We ran r²SCAN on monoclinic CaY3Ru (C2/m) and found that its formation energy is -0.2 eV per atom.
We ran r²SCAN on tetragonal La2Pd3ZnSn4 (P-4m2) and found that its lightness (L*) is 76, its redness (a*) is 2, its b* value is 5 and its C*_ab is 5.
We ran v2-sregTM on the (101) surface of SrCa2Ga2 (P4/mbm) (7.7 Å film) (remark: doubtful) and found that its near-Fermi-level density of states (DOS, window half-width ≈ 0.2 eV) is 0.677 states/eV per atom.
When the (111) surface of ThTc2SiC (Cmcm) is calculated with r²SCAN, the E_surf is 2.1 J m⁻².
We ran r²SCAN on orthorhombic Cs2ZrP2 (Ibam) and found that its E_g (r2SCAN, no SOC) is 0.98 eV.
We ran r2SCAN+U on trigonal LiAmVF6 (P-31c) and found that its size of the spin moment per americium atom with spin-orbit interaction included is 5.49 μB, its size of the spin moment per vanadium atom with spin-orbit interaction included is 2.09 μB and its total spin moment M_spin with spin–orbit coupling (SOC) is 8.85 μB per formula unit.
We ran HSE on monoclinic CsGdP4O12 (P21/c) and found that its theoretical E_g^dir is 7.57 eV.
We ran r²SCAN on monoclinic HfZr5In3N3 (Cm) and found that its formation energy is -1.2 eV per atom.